Calculated properties

[r2SCAN+rVV10] monoclinic GeSb2Se5 [P2/m]: magnetic moment = 0.0 Bohr magnetons per atom
[r2SCAN+rVV10] rhombohedral SnAu4Cu2Pd3 [R-3m], (11-23) face: surface energy σ = 1.6 J m⁻²
[r²SCAN] tetragonal ZrGaSbO6 [P42nm]: computed minimum direct band gap with spin-orbit coupling = 3.32 eV
[r²SCAN] tetragonal AlLaCa2N [P4/mmm]: computed Eg = 0.0 eV
[DSH] orthorhombic Al2Ga2P3As [Cmm2], Al_As⁰ defect, 32 atoms per supercell: net spin magnetic moment per cell = 2 μ_B, maximum site-projected spin moment = 0.296 μ_B
[r²SCAN] monoclinic CoY4Se2S [P2/m]: average Bader volume per Y atom = 16.2 Å³, average Bader volume per Co atom = 29.7 Å³, average Bader volume per Se atom = 31.9 Å³, average Bader volume per S atom = 28.0 Å³
[r²SCAN] ZnScCrS4 [Imma], at 600 K: lattice thermal conductivity (kL) = 5.4 W m-1 K-1, isotopically pure κph = 5.4 W m-1 K-1, polycrystalline lattice thermal conductivity (100 nm grain size) = 3.0 W m-1 K-1, lattice component of thermal diffusivity = 2.6 mm²/s, CV = 2.09 MJ/(m³ K), anharmonic linewidth/frequency (heat-capacity-weighted, %) = 2.7
[r²SCAN] ScIr on an InAlP2(001) substrate: interface energy = 0.24 J m⁻²
[r2SCAN+rVV10] BaAgAuGeSe4 [C2]: cell volume per atom = 27 Å^3/atom
[r²SCAN] Sr2Au15In2 [R-3m]: unscreened Drude plasma frequency ħω_p = 4.49 eV, minimum unscreened plasma energy over polarizations = 4.02 eV, negative of the ratio of the real to the imaginary part of the permittivity at 633 nm = 0.98, solar absorptivity of the opaque material = 29 %, T_lum (film thickness 10 nm) = 37 %, spectral width of the hyperbolic regime = 0.00 eV
[r²SCAN] CaGdAgS3 [C2/m]: critical temperature for antiferromagnetic order = 3.1 K, magnetic transition temperature (MFA) = 8.9 K, asymptotic Curie temperature = -8.9 K, magnon bandwidth = 0.66 meV, maximum magnon velocity = 0.40 km/s
[PBEsol] Cu2MnCl4 [I-4]: lowest zone-centre optic mode frequency (negative when imaginary) = 28.80 cm-1
[r²SCAN] orthorhombic Al4Bi2O9 [Pbam], T/K = 300: lattice thermal conductivity (kL) = 8.8 W m-1 K-1, isotopically pure κph = 8.8 W m-1 K-1, polycrystalline lattice thermal conductivity (100 nm grain size) = 4.8 W m-1 K-1, lattice component of thermal diffusivity = 3.6 mm²/s, CV = 2.44 MJ/(m³ K), anharmonic linewidth/frequency (heat-capacity-weighted, %) = 1.2
[r²SCAN] Sc2Ni4GaGe3 [P-4m2], Zn substituting for Ga, 1 in 4: substitution energy = 0.5 eV
[r²SCAN] Ti2VNi12Al [P-6m2]: perceptual lightness L* = 85, redness (a*) = 0.00, CIE 1976 b* coordinate = 1, C*ab = 1
[r²SCAN] TaW [Fd-3m]: elastic shear modulus = 75 GPa, elastic modulus = 206 GPa
[r2SCAN with HSE06's shift] amorphous 51.5In2O3-48.5SnO2 (mol%) (remark: a learned potential made the glass): real part of the refractive index at 633 nm = 2.131
[r²SCAN] orthorhombic PtRu2W [Amm2]: DOS within ~0.2 eV of EF = 0.707 states/eV per atom
[r2SCAN with HSE06 band edges] tetragonal AlCu2BSe4 [I-4], B_Al defect: zero-phonon energy for hole capture at a centre of charge -2 = 2.12 eV, lattice reorganization energy λ (h⁺ capture, initial q = -2) = 0.22 eV, average vibrational quantum for hole capture by a center of charge -2 = 36 meV, lower-bound estimate of the Huang–Rhys parameter S for hole trapping in charge state -2 = 6.0, classical barrier ΔEb for non-radiative hole capture in the -2 charge state = 4.18 eV, luminescence band maximum for radiative capture of a hole by the defect with charge -2 = 1.90 eV
[r²SCAN] La3Co2Al3 [C2/m], (001) surface, ending in half a plane of Al over La: tensile surface stress τ averaged over in-plane directions = 1.3 N/m
[r2SCAN+U] tetragonal Fe8MnZn3O16 [P-4m2], T/K = 600: heat-carrier mean free path (median) = 71 nm, median heat-carrier speed = 3.6 km/s, median lifetime of the phonons responsible for heat conduction = 14 ps
[r²SCAN] trigonal PtMnBaO6 [P312], T/K = 300: grain-interior phonon thermal conductivity parallel to a at 100 nm grain size = 5.8 W m-1 K-1, intragrain lattice thermal conductivity along b for a grain size of 100 nm = 5.8 W m-1 K-1, lattice contribution to the thermal conductivity along c within one grain of size 100 nm = 2.2 W m-1 K-1
[r²SCAN] tetragonal CoMoHf2 [P4/mmm]: Co-projected spin moment magnitude from a calculation with spin-orbit coupling = 1.14 μ_B
[r2SCAN with HSE06 band edges] rhombohedral WMg3O6 [R-3], H_i defect: number of unpaired electrons per defect of charge +1 = 0.00, number of unpaired electrons per defect of charge 0 = 1, number of unpaired electrons per defect of charge -1 = 0.00
[r²SCAN] tetragonal Bi2RuNiZr2 [I-42d], T/K = 300: lattice thermal conductivity (kL) = 9.9 W m-1 K-1, isotopically pure κph = 10 W m-1 K-1, polycrystalline lattice thermal conductivity (100 nm grain size) = 5.6 W m-1 K-1, lattice component of thermal diffusivity = 5.3 mm²/s, CV = 1.87 MJ/(m³ K), anharmonic linewidth/frequency (heat-capacity-weighted, %) = 0.56
[MACE-MPA-0 (machine-learned potential)] tetragonal Al4NSb3 [I-42m], uniaxial strain ∥ [110]: +4.5%, transverse dimensions constant: lowest zone-centre optic mode frequency (negative when imaginary) = 69.90 cm-1
[r2SCAN+U] cubic VCrSr2O6 [Fm-3m], T/K = 300: frequency below which phonons contribute 50% of κL = 111 cm-1, frequency below which phonons contribute 90% of κL = 306 cm-1
[r2SCAN+rVV10] orthorhombic PtCs6Cl2 [Pnnm]: computed E_gap with SO coupling = 0.00 eV
[r2SCAN+rVV10] monolayer PdSe2 on TaS2: rigid work of separation = 0.316 J m⁻², vertical distance between the monolayer and the surface = 3.015 angstrom, contact work function = 6.125 eV, E_vac(with sheet) − E_vac(without sheet) = -0.583 eV
[r2SCAN+rVV10] VO3 [C2/m]: Δa/a0 in percent at a ΔV/V0 of 1% = 0.02, per cent change in b-axis length for a unit-cell volume change of 1 per cent = -0.01, percent c-axis strain at 1% volumetric strain = 0.97
[r²SCAN] SrMg2FeH8 [P-3m1]: electron DOS mass mde = 1.7 m0, conduction-band effective DOS at 300 K = 5.6e+19 per cm³, energy separation between the two lowest conduction bands = 1.27 eV, hole effective mass = 7.8 m0, density-of-states mass md* for holes = 15 m0, valence band effective density of states Nv at 300 K = 1.5e+21 per cm³
[r²SCAN] tetragonal In5PtPd4 [P4/mmm]: cell volume per atom = 17 Å^3/atom